When HfWNbC3 (P3m1) is calculated with SCAN, the electronic density of states near the Fermi level (within about 0.4 eV) is 0.325 states/eV per atom.
We ran r²SCAN on HfCo2Pd (P4/mmm) and found that its hafnium electric field gradient (V_zz) is 0.34 ×10²¹ V/m², its EFG asymmetry parameter η at the Hf site is 0.00, its magnitude of C_Q(Hf) is 28.0 MHz, its highest Hf NQR frequency is 6.00 MHz, its cobalt electric field gradient (V_zz) is 4.43 ×10²¹ V/m² and its EFG asymmetry parameter η at the Co site is 0.13.
When electron carriers in antiperovskite Sr3SbN (Pm-3m) is calculated with r2SCAN with spin–orbit coupling (remark: The undoped crystal's own electrons and holes change the coefficient by 10 μV/K or more up to 10¹⁸ per cm³ at 600 K and up to 10¹⁹ at 900 K, and the second set's often at heavier doping and lower temperature too. Those values hang on the gap, and on giving electrons and holes the same relaxation time. r2SCAN usually makes a gap too narrow. HSE06 gives these bands a gap of 0.86 eV), the S at carrier concentration 1e+18 cm⁻³ and T = 600 K is -448 μV/K, the S at carrier concentration 1e+19 cm⁻³ and T = 600 K is -303 μV/K and the S at carrier concentration 1e+20 cm⁻³ and T = 600 K is -132 μV/K.
When C18H16N2O2S2 (P-1) is calculated with r2SCAN+rVV10, the electron density-of-states effective mass is 4.7 mₑ, the CB effective density of states at 300 K is 2.5e+20 per cm³, the energy difference between the first and second conduction bands is 0.10 eV, the m_h is 3.8 mₑ, the valence band DOS mass is 4.2 mₑ and the effective DOS N_v (T = 300 K) is 2.2e+20 per cm³.
When La2IrSi2 (C2/m) is calculated with r²SCAN, the C46 is -5.8 GPa.
We ran r²SCAN on Zr2AuC (Cmcm) and found that its mean interband ε″ (800–2500 nm) is 30.
We ran r²SCAN on MgHg2Se2S (Cmc21) (remark: signs depend on the cell's orientation) and found that its SHG coefficient d33 is 47.7 pm/V, its SHG coefficient d32 is -31.4 pm/V and its SHG coefficient d31 is -27.5 pm/V.
When the vacancy–Ga complex (V_Al–Ga_Al) in AlN is calculated with HSE06 (remark: Ga_Al–v_Al can rearrange into a lower defect), the triple acceptor level (3-/2-) above E_v is 2.86 eV and the triple acceptor level (3-/2-) below E_c is 2.74 eV.